amorphous La18.18Si18.18O63.64 (at.%), O monovacancy, ⟨…⟩ over sites / HSE06 (remark: this method missed its lab check; a learned potential made the glass; only 2 of 6 sites gave a value) / vertical transition level (-1 → -2) relative to the valence band maximum: 6.39 eV / vertical charge transition level below the CBM, charge -1 to -2: -0.37 eV
amorphous Al40O60 (at.%), Au interstitial defect, ⟨…⟩ over sites / HSE06 (remark: this method missed its lab check; a learned potential made the glass; often inside a band) / vertical transition level (+2 → +3) relative to the valence band maximum: -0.73 eV / vertical charge transition level below the CBM, charge +2 to +3: 6.19 eV / vertical transition level (+1 → +2) relative to the valence band maximum: -0.54 eV / vertical charge transition level below the CBM, charge +1 to +2: 6.03 eV
amorphous LaAlO3, V on Al's site, mean over sites / HSE06 (remark: this method missed its lab check; a learned potential made the glass; only 3 of 6 sites gave a value; often inside a band) / vertical transition level (0 → -1) relative to the valence band maximum: 5.85 eV / vertical charge transition level below the CBM, charge 0 to -1: -0.52 eV
amorphous Al50N50 (at.%), holes trapped by the film itself, ⟨…⟩ over sites / HSE06 (remark: this method missed its lab check in oxides; a learned potential made the glass) / vertical transition level (+1 → 0) relative to the valence band maximum: 1.66 eV / vertical charge transition level below the CBM, charge +1 to 0: 1.86 eV
amorphous Sc40O60 (at.%), Cu interstitial defect, ⟨…⟩ over sites / HSE06 (remark: this method missed its lab check; a learned potential made the glass; often inside a band) / vertical transition level (+2 → +3) relative to the valence band maximum: -0.36 eV / vertical charge transition level below the CBM, charge +2 to +3: 5.88 eV
amorphous Si33.33O66.67 (at.%), substitutional Eu on the Si site, ⟨…⟩ over sites / HSE06 (remark: this method missed its lab check; a learned potential made the glass; HSE06 spreads holes too much in silica; often inside a band) / vertical transition level (-1 → -2) relative to the valence band maximum: 8.10 eV / vertical charge transition level below the CBM, charge -1 to -2: -0.61 eV